Computed values

Within DFT (r2SCAN), Ba3MgSi8 (space group R32, rhombohedral) is found to have a unit cell volume (hexagonal axes) of 860.4 Å³, a number of formula units Z of 3 and a volume per atom of 23.90 Å³.
Within DFT (PBE), ScGaSi2O7 (space group C2) is found to have a cell volume V (Z = 2) of 246.4 Å³.
MnSn(BO3)2 (space group R-3, rhombohedral) was studied in DFT (PBE), where its unit cell volume (hexagonal axes) equals 312.6 Å³, its number of atoms in the cell equals 30 and its volume per atom equals 10.42 Å³.
CaTl2SnSe4 (space group I-42m, tetragonal) was studied in DFT (PBEsol), where its cell volume (16 atoms) equals 441.5 Å³.
Zr3GaC4 (space group Pm-3m) was studied in DFT (r2SCAN), where its unit cell volume (Z = 1) equals 101.6 Å³ and its volume per atom equals 12.70 Å³.
Within r²SCANh, MgBe2H6 (space group C2/c, monoclinic) is found to have a cell volume of 649.4 Å³, a number of formula units Z of 8 and a volume per atom of 9.020 Å³.
Within r²SCAN+rVV10, MgZrAs2Se6 (space group P2_1/c, monoclinic) is found to have a cell volume V of 966.8 Å³, a number of atoms in the cell of 40 and a volume per atom of 24.17 Å³.
Ti2Ni (space group I4/mmm, tetragonal) was studied in DFT (r2SCAN), where its unit cell volume equals 86.64 Å³ and its number of formula units Z equals 2.
monoclinic InSe (space group C2/m) was studied in PBE+D3(BJ), where its cell volume V (Z = 4) equals 205.9 Å³.
Zr3In2Ga (space group P4/mmm, tetragonal) was studied in GAM, where its unit cell volume (Z = 1) equals 127.4 Å³.
YCuPdIn (space group F-43m) was studied in DFT (LDA), where its unit cell volume (Z = 4) equals 281.8 Å³.
InAl5P6 (space group Cm) was studied in PET-OMat-S (machine-learned potential), where its volume of the unit cell equals 521.0 Å³ and its number of formula units Z equals 2.
Within HISS, TaIrNiAl (space group R3m, rhombohedral) is found to have a unit-cell volume (hexagonal axes, Z = 3) of 169.2 Å³.
Within DFT (PBEsol), CsNaSe (space group P-6m2, hexagonal) is found to have a unit cell volume (3 atoms) of 104.0 Å³.
Within revPBE+D3, Cs2AgSbCl6 double perovskite is found to have a unit-cell volume of 1246 Å³ and a number of formula units Z of 4.
Within DFT (r2SCAN), Co2Ga3 (space group P-3m1, trigonal) is found to have a volume of the unit cell (5 atoms) of 66.72 Å³.
Within r²SCAN+rVV10, BaPdTe (space group P-6m2, hexagonal) is found to have a unit cell volume (3 atoms) of 86.76 Å³.
Within DFT (r2SCAN), tetragonal YC2 is found to have a unit cell volume of 83.58 Å³ and a number of formula units Z of 2.
Within rigid-ion Morse (force field), Al2TiO5 (space group Pnnm, orthorhombic) is found to have a cell volume V (Z = 4) of 377.0 Å³.
Within r²SCAN+rVV10, C26H26Cu2N8O8 (space group P-1, triclinic) is found to have a unit cell volume of 689.5 Å³ and a number of formula units Z of 1.
Zn2P2Se6 (space group P-1, triclinic) was studied in vdW-DF3-opt2, where its conventional cell volume (Z = 1) equals 238.5 Å³ and its volume per atom equals 23.85 Å³.
Within DFT (PBEsol), Cu2FeGeS4 (space group I-42m) is found to have a volume of the conventional unit cell (Z = 2) of 284.4 Å³.
Cd2BiNTe6 (space group P31m) was studied in DFT (PBE), where its cell volume V equals 286.3 Å³, its number of formula units Z equals 1 and its volume per atom equals 28.63 Å³.
KBa2AgBr6 (space group R3, rhombohedral) was studied in MACE-MPA-0 (machine-learned potential), where its volume of the unit cell (hexagonal axes) equals 1205 Å³ and its number of atoms in the cell equals 30.
InO (space group P41212) was studied in DFT (PBEsol), where its unit cell volume equals 349.7 Å³, its number of atoms in the cell equals 16 and its volume per atom equals 21.86 Å³.
NbP (space group F-43m, cubic) was studied in WC, where its volume of the unit cell equals 169.8 Å³, its number of atoms in the cell equals 8 and its volume per atom equals 21.22 Å³.
Pd2B (space group Pnnm, orthorhombic) was studied in DFT (r2SCAN), where its unit cell volume (6 atoms) equals 76.20 Å³.
CaCoO3 (space group Cmcm, orthorhombic) was studied in DFT (r2SCAN), where its unit-cell volume equals 197.8 Å³ and its number of formula units Z equals 4.
Within rev-vdW-DF2, Sr2Bi2S5 (space group P-3m1, trigonal) is found to have a unit-cell volume (Z = 1) of 239.7 Å³.
Within DFT (r2SCAN), Ti2RuOs3Ge2 (space group P4/nmm, tetragonal) is found to have a cell volume (Z = 2) of 224.0 Å³.
Within DFT (PBEsol), Cu3AgZn2Si2Se8 (space group C2) is found to have a cell volume of 687.4 Å³ and a number of atoms in the cell of 32.
Within DFT (r2SCAN), HgMoO4 (space group C2/c, monoclinic) is found to have a cell volume of 330.9 Å³ and a number of formula units Z of 4.